## CrAl2La3O9 (space group #164)
DFT-HSE06 results
sizes of the largest moments within atomic spheres (Cr): 2.37 μB

## β-TaLi3O4 (space group #15), Li-on-Ta antisite, in the growth environment that most promotes this defect
r²SCAN with HSE06 band edges results
formation energy with Fermi level at valence band top (charge +3): 1.14 eV
formation energy with Fermi level at valence band top (charge +2): 1.99 eV
formation energy with Fermi level at valence band top (charge +1): 3.26 eV
formation energy with Fermi level at valence band top (charge -1): 5.89 eV
formation energy with Fermi level at valence band top (charge -2): 8.41 eV
formation energy with Fermi level at valence band top (charge -3): 11.30 eV

## zinc-blende GaAs, Ga-site B paired with a Ga-on-As antisite
DFT-r2SCAN results
remark: B_Ga–Ga_As can rearrange into a lower defect; at or just beyond a band edge in HSE06
transition level above valence band (+2/+1): -0.24 eV

## Ta2Cu3Tl3S8 (space group #5), Cu-site Mg, Wyck. 4c, x/a = 0.13, y/b = 0.25, z/c = 0.68
DFT-HSE06 results
remark: further charges may be stable
transition level above valence band (+1/0): 2.31 eV
transition level below conduction band (+1/0): 0.30 eV
transition level above valence band (0/-1): 2.60 eV
transition level below conduction band (0/-1): 0.02 eV

## Ag2VO8P2 (space group #14)
r²SCAN+U results
electrons per atom (filled shells, O 2p): 5.0
band centre from the valence band top (filled shells, O 2p): -4.30 eV

## InMg2AgTe4 (space group #82)
r²SCAN+rVV10 results
magnetic moment: 0.00 μB per atom

## PuCuFrSe3 (space group #63)
r²SCAN+rVV10 results
energy above hull: 0.0 meV/atom
density: 7.20 g/cm³
formation energy with spin-orbit coupling: -1.362 eV/atom

## CrFeCoO4 (space group #91)
DFT-HSE06 results
sizes of the largest moments within atomic spheres (Fe): 4.04 μB
sizes of the largest moments within atomic spheres (Co): 2.49 μB
sizes of the largest moments within atomic spheres (Cr): 2.48 μB
sizes of the largest moments within atomic spheres (O): 0.16 μB

## BeCdHgSe3 (space group P3m1)
DFT-HSE06 results
electron effective mass: 0.11 electron masses

## Co2CuLa3O9 (space group #165)
r²SCAN+U results
gap slope with pressure: -4.1 meV/GPa
computed gap slope with log volume: 0.70 eV
computed least direct gap slope with log volume: -0.23 eV
log moment slope with log volume: 0.90
hydrostatic bulk modulus: 171 GPa

## Au8Cd (space group I4/mmm)
DFT-r2SCAN results
shear modulus: 19 GPa
Young's modulus: 53 GPa

## CaAl2C2 (space group P-3m1)
DFT-r2SCAN results
electronic permittivity: 7.99
ionic permittivity: 9.63
refractive index: 2.83
birefringence: 0.149
reflectance below the gap: 0.228
electronic polarisability: 10.8 Å³ per formula unit

## Zr2NiP2 (space group P63/mmc)
DFT-r2SCAN results
vibrational free energy (50 K): 45 meV/atom
vibrational free energy (100 K): 43 meV/atom
vibrational free energy (200 K): 30 meV/atom
vibrational free energy (298 K): 9 meV/atom
vibrational free energy (600 K): -99 meV/atom
vibrational free energy (1000 K): -300 meV/atom

## Ba2SiS4 (010) (space group #62), terminated by a half-occupied layer of S over Ba2SiS2, from the bulk band edges
DFT-HSE06 results
surface electron affinity: 2.19 eV

## PbSe2 (space group Pa-3), -1.2% biaxial strain in the (111) plane
DFT-PBEsol results
volume: 30.2 Å³ per atom

## Ga3P2Sb (space group #8)
DFT-r2SCAN results
lowest optical phonon at the zone centre (negative if imaginary): 52.78 cm⁻¹

## MgYAl4 (space group P-3m1), (10-10) surface, 4.8 Å film
DFT-PBEsol results
work function: 3.63 eV

## AuPd3Mn (space group #15)
DFT-r2SCAN results
shear modulus: 51.6 GPa
Young's modulus: 140 GPa
Poisson ratio: 0.35
density: 12.3 g/cm³
hydrostatic bulk modulus: 160 GPa
universal anisotropy index: 1.1

## PdRuNb (space group #12)
DFT-r2SCAN results
unscreened plasma energy of free electrons: 4.50 eV
least unscreened plasma energy over polarisations: 3.60 eV
lowest plasmon: 10.50 eV
sunlight absorbed by an opaque piece: 38 %
daylight through a 10 nm film: 12 %
width of hyperbolic range: 0.00 eV

## ordered CaSe0.2S0.8 (space group #12), interstitial H atom
DFT-HSE06 results
transition level above valence band (+1/-1): 2.05 eV
transition level below conduction band (+1/-1): 1.19 eV

## ZnCuNi2Sc4 (space group #166)
DFT-r2SCAN results
mean Bader basin volume (Sc): 11.3 Å³
mean Bader basin volume (Ni): 22.4 Å³
mean Bader basin volume (Cu): 21.1 Å³
mean Bader basin volume (Zn): 21.3 Å³

## C6H4ClNO (space group #4), pressurized to 0.5 GPa
HSE06+D3(BJ) results
computed smallest direct gap: 2.635 eV

## RuPdBr6 (space group #12)
r²SCAN+rVV10 results
formation energy: -0.36 eV per atom

## 2H-NbS2, S-site P, 2.78% P-doped
r²SCAN+D3(BJ) results
remark: doubtful: the cells may differ in a second way, such as a distortion that only some of them made, so their differences needn't come from the stated change
density of states within about 0.4 eV of the Fermi level: 0.548 states/eV per atom

## PbCaNa2Cl6 (space group #146)
r²SCAN+rVV10 results
energy above hull: 32 meV/atom
cohesive energy: 3.65 eV/atom
density: 3.14 g/cm³
formation energy with spin-orbit coupling: -2.077 eV/atom

## xilingolite (Bi2Pb3S6)
r²SCAN+rVV10 results
nearest neighbours (Bi–S): 2.63 Å
nearest neighbours (Pb–S): 2.76 Å

## IrLaCa3 (space group #12)
DFT-r2SCAN results
width of hyperbolic range: 0.00 eV
mean interband ε2 from 800 to 2500 nm: 30

## RbMgPO4·6H2O (space group Pmn21)
r²SCAN+rVV10 results
nearest neighbours (H–O): 0.98 Å
nearest neighbours (P–O): 1.53 Å
nearest neighbours (Mg–O): 2.05 Å
nearest neighbours (Rb–O): 2.90 Å

## Rh5Ta2Ge (space group #55)
DFT-r2SCAN results
volume: 14.6 Å³ per atom

## Cu3Mg4 (space group #139)
DFT-r2SCAN results
permittivity at 633 nm (ε1): -20
permittivity at 633 nm (ε2): 17

## C15H20N2O3 (space group #9)
r²SCAN+rVV10 results
electrons per atom (filled shells, N 2p): 3.2
band centre from the valence band top (filled shells, N 2p): -5.44 eV

## Si5C3 (space group #121), uniaxial strain ε = +3% along [001]
DFT-HSE06 results
computed band gap: 0.92 eV